DFT results

crystal & space group & theory & remark & result \\
\hline
tetragonal Zr5NiIn2 & #140 & r2SCAN+rVV10 & the magnetic order is undecided & total magnetic moment 0.00 μB/formula unit \\
orthorhombic TiMnZnPb & #25 & DFT (PBE) & another spin order may be lower & magnetic moment 2.68 μB per formula unit \\
rhombohedral CaNi2As2O8 & #148 & DFT (r2SCAN) & - & total spin moment 0.00 μB/formula unit \\
cubic CdFeIr2 & #225 & SOGGA & another spin order may be lower & magnetic moment 4.23 μB per formula unit \\
Ce4CuOS6 & P63mc & DFT (r2SCAN) & - & total spin moment 3.0 μB/formula unit \\
hexagonal Hf6NiBi2 & #189 & DFT (r2SCAN) & - & total spin moment 0.00 μB/formula unit \\
NaLiSc2O4 & Pmma & DFT (r2SCAN) & - & total spin moment 0.00 μB/formula unit \\
HgBeS2 & I-42d & hybrid DFT (HSE06) & - & magnetic moment 0.00 μB per formula unit \\